First-principles data

- GdGaO3 (R-3c), on the lattice of GdAlO3: MACE-MPA-0 (machine-learned potential) lowest optical phonon at the zone centre (negative if imaginary) -58.29 cm⁻¹
- RhW (#51): GGA-PBEsol lowest optical phonon at the zone centre (negative if imaginary) 88.91 cm⁻¹, electron-phonon coupling constant λ 0.486, electrons' mean free path at 300 K 7.061 nm
- ordered Sn0.25Ge0.75S2 (#81): GGA-PBEsol lowest optical phonon at the zone centre (negative if imaginary) 55.89 cm⁻¹, mean electronic relative permittivity 6.096, mean lattice thermal conductivity at 300 K 2.342 W/(m K), lattice thermal conductivity across the c axis at 300 K 2.183 W/(m K), lattice thermal conductivity along the c axis at 300 K 2.659 W/(m K), mean lattice thermal conductivity at 300 K with a single isotope of each element 2.370 W/(m K)
- Sn2BeMgAs4 (#82): PET-OMAD-S (machine-learned potential) lowest optical phonon at the zone centre (negative if imaginary) 63.25 cm⁻¹
- BSCl (#11): PET-MAD-S 1.6+D3(BJ) (machine-learned potential) lowest optical phonon at the zone centre (negative if imaginary) 81.67 cm⁻¹
- Li2MgZnN2 (R3m), +3% shear strain between [11-20] and [1-100]: r2SCAN+D4 lowest optical phonon at the zone centre (negative if imaginary) 201.3 cm⁻¹, mean electronic relative permittivity 5.278, long-wavelength refractive index (mean over directions) 2.297
- LuAuO2 (R-3m): MACE-MPA-0 (machine-learned potential) lowest optical phonon at the zone centre (negative if imaginary) 76.52 cm⁻¹
- ZnTiF6 (Fm-3m): PET-MAD-S 1.6 (machine-learned potential) lowest optical phonon at the zone centre (negative if imaginary) -38.19 cm⁻¹
- MgZnTe2 (Pmc21), -2.4% biaxial strain in the (100) plane: GGA-PBEsol lowest optical phonon at the zone centre (negative if imaginary) 33.84 cm⁻¹, mean electronic relative permittivity 7.071, long-wavelength refractive index (mean over directions) 2.659
- SnAlGa4Ni6 (#139): MACE-MPA-0 (machine-learned potential) lowest optical phonon at the zone centre (negative if imaginary) 63.22 cm⁻¹
- AuCuGa (P3m1): MACE-MPA-0 (machine-learned potential) lowest optical phonon at the zone centre (negative if imaginary) 44.97 cm⁻¹
- NbPt (Pmma), +3.6% shear strain between [010] and [001]: PET-OMat-S (machine-learned potential) lowest optical phonon at the zone centre (negative if imaginary) 80.46 cm⁻¹
- RbTlBa2Br6 (R3), on the lattice of KTlBa2Br6: r²SCAN lowest optical phonon at the zone centre (negative if imaginary) 30.14 cm⁻¹, mean electronic relative permittivity 2.857, long-wavelength refractive index (mean over directions) 1.690, birefringence (extraordinary less ordinary index) -0.021
- Sn3Ag2 (#164): vdW-DF2 lowest optical phonon at the zone centre (negative if imaginary) 30.01 cm⁻¹
- AlTiSe (#129): optPBE-vdW lowest optical phonon at the zone centre (negative if imaginary) 108.0 cm⁻¹
- HgCu2SiSeTe3 (#8), -1.2% uniaxial strain along [100]: GGA-PBEsol lowest optical phonon at the zone centre (negative if imaginary) 33.66 cm⁻¹
- MgInZr2 (#123): GGA-PBEsol lowest optical phonon at the zone centre (negative if imaginary) 109.9 cm⁻¹, resistivity from phonons at 300 K (in the basal plane) 24.79 μΩ cm, resistivity from phonons at 300 K (along c) 81.54 μΩ cm, electron-phonon coupling constant λ 0.473, electrons' mean free path at 300 K 4.407 nm
- Ag4PdY (#160): HSE lowest optical phonon at the zone centre (negative if imaginary) 39.52 cm⁻¹
- CsKLi2ZrTe4 (P2), on the lattice of CsKLi2ZrSe4: GGA-PBEsol lowest optical phonon at the zone centre (negative if imaginary) 38.17 cm⁻¹
- antimony trisulfide (#14): rVV10 lowest optical phonon at the zone centre (negative if imaginary) 25.55 cm⁻¹
- Al2GaScN4 (#65), +1.5% uniaxial strain along [100], other dimensions held: HSE lowest optical phonon at the zone centre (negative if imaginary) 174.2 cm⁻¹
- ZnCN2 (I-42d), at 2 GPa: MACE-MPA-0 (machine-learned potential) lowest optical phonon at the zone centre (negative if imaginary) 54.32 cm⁻¹
- Ti2PtS2Se4 (P3m1): r2SCAN+rVV10 lowest optical phonon at the zone centre (negative if imaginary) 24.32 cm⁻¹
- ScHOSe (P21/m): r²SCAN lowest optical phonon at the zone centre (negative if imaginary) 102.9 cm⁻¹, mean electronic relative permittivity 6.324, long-wavelength refractive index (mean over directions) 2.515
- Rb2SeSO5 (#1): MACE-MPA-0 (machine-learned potential) lowest optical phonon at the zone centre (negative if imaginary) 38.87 cm⁻¹
- CrHf2N3 (#71), -1.5% biaxial strain in the (001) plane: MACE-MPA-0 (machine-learned potential) lowest optical phonon at the zone centre (negative if imaginary) 110.7 cm⁻¹
- Cd2MgSe3 (#186): r²SCAN lowest optical phonon at the zone centre (negative if imaginary) 22.57 cm⁻¹, mean lattice thermal conductivity at 300 K 6.186 W/(m K), lattice thermal conductivity across the c axis at 300 K 6.931 W/(m K), lattice thermal conductivity along the c axis at 300 K 4.698 W/(m K), mean lattice thermal conductivity at 300 K with a single isotope of each element 6.368 W/(m K)
- Sn2ZnMnO6 (#146): MACE-MPA-0 (machine-learned potential) lowest optical phonon at the zone centre (negative if imaginary) 103.4 cm⁻¹
- Mn3Cd3S2Se4 (#164): GGA-PBEsol (remark: not the ground state) lowest optical phonon at the zone centre (negative if imaginary) 39.75 cm⁻¹
- IrLiSSe (#160): MACE-MPA-0 (machine-learned potential) lowest optical phonon at the zone centre (negative if imaginary) -97.92 cm⁻¹
- BiCdMgK3O6 (#5), on the lattice of K3MgCoBiO6: PET-OMat-S (machine-learned potential) lowest optical phonon at the zone centre (negative if imaginary) 95.57 cm⁻¹
- zinc sulfide (#156): GGA-PBEsol lowest optical phonon at the zone centre (negative if imaginary) 27.40 cm⁻¹